Computed values

Formula & Space group & Functional & Lead of the lowest order, collinear or not, over parallel spins [meV per magnetic atom] \\
\hline
Be2 Cu3 O5 & P42/mmc & r2SCAN+U & 16 \\